PBEsol run on tetragonal TaRhNi2 [P4/mmm, #123] finished: bulk modulus = 259 GPa
r2SCAN+D3(BJ) run on trigonal Sc2H2ClBr3 [P3m1, #156], sulfur replacing bromine (site 3 of 3), 1 in 12 finished: substitution energy = 2.27 eV
PET-MAD-S 1.6 (machine-learned potential) run on TiNbSb [I4/mmm] finished: lowest optical phonon at the zone centre (negative if imaginary) = 87.76 cm⁻¹
r2SCAN run on 2H delafossite YCuO2, +0.5% biaxial strain in the (0001) plane (remark: without LO-TO splitting) finished: highest zone-center phonon = 732 cm⁻¹
r2SCAN run on tetragonal CoNi9Ge2 [P4/mmm, #123] finished: electrons per atom (filled shells, Co 3d) = 7.6, band centre from the Fermi level (filled shells, Co 3d) = -3.04 eV, electrons per atom (filled shells, Ni 3d) = 8.8, band centre from the Fermi level (filled shells, Ni 3d) = -2.21 eV, electrons per atom (filled shells, Ge 4s) = 1.5, band centre from the Fermi level (filled shells, Ge 4s) = -9.90 eV
PET-OMat-S (machine-learned potential) run on HfNbC2 [R3m] finished: lowest optical phonon at the zone centre (negative if imaginary) = 139.8 cm⁻¹
PBEsol run on tetragonal ordered MnS0.5Se0.5 [I4_1/amd, #141], on the lattice of Mg2SSe finished: calculated band gap = 0.00 eV
PBE+U run on layered LiCoO2 finished: elastic constant C33 = 222 GPa, elastic constant C44 = 54.0 GPa, elastic constant C66 = 130 GPa
r2SCAN run on tetragonal Mg2Au3In [P4/mmm, #123] finished: interband ε2 (0.5 eV) = 111, interband ε2 (0.75 eV) = 81, interband ε2 (1 eV) = 43, interband ε2 (1.25 eV) = 41, interband ε2 (1.5 eV) = 34, interband ε2 (2 eV) = 14
r2SCAN+rVV10 run on monoclinic Cs2GeO2Se [P2_1/m, #11] finished: volume = 29.3 Å³ per atom
r2SCAN run on tetragonal Sc2Ni4GaSi3 [P-4m2, #115] finished: resistivity times mean free path along worst axis = 17.0 ×10⁻¹⁶ Ω m²
r2SCAN+rVV10 run on Cs2NiF4 [I4/mmm] finished: magnetic moment = 0.00 μB per atom